Simulation summary

According to r2SCAN+U, Li2Fe3VO8 (space group R-3m) has a m*_DOS (electrons) of 14 mₑ, an effective density of states in the conduction band at 300 K of 1.4e+21 cm^-3, a CB1–CB2 separation within the CBM spin channel of 0.00 eV, a mh* of 1.8 mₑ, a hole density-of-states effective mass of 1.9 mₑ and a hole effective density of states (Nv) at 300 K of 6.5e+19 cm^-3.
According to r²SCAN, NaBaTbWO6 (space group F-43m) has a m*_DOS (electrons) of 2.9 mₑ, an effective density of states in the conduction band at 300 K of 1.2e+20 cm^-3, a spacing of the two lowest CBs of 0.12 eV, a mh* of 2.5 mₑ, a hole density-of-states effective mass of 9.8 mₑ and a hole effective density of states (Nv) at 300 K of 7.6e+20 cm^-3.
According to r2SCAN+U+rVV10, KCdVBr6 (space group C2/c) has a m*_DOS (electrons) of 10 mₑ, an effective density of states in the conduction band at 300 K of 7.9e+20 cm^-3, a CB1–CB2 separation within the CBM spin channel of 0.00 eV, a mh* of 13 mₑ, a hole density-of-states effective mass of 10 mₑ and a hole effective density of states (Nv) at 300 K of 8.2e+20 cm^-3.
At the r²SCAN level, Ag3SeF (space group P2_1/c) shows a m*_DOS (electrons) of 0.50 mₑ, an effective density of states in the conduction band at 300 K of 8.8e+18 cm^-3, a spacing of the two lowest CBs of 0.15 eV, a mh* of 0.70 mₑ, a hole density-of-states effective mass of 0.98 mₑ and a hole effective density of states (Nv) at 300 K of 2.4e+19 cm^-3.